Calculated properties

trigonal TlPbVBr6 [P312] by r2SCAN+U+rVV10 -> spontaneous magnetization 0.076 T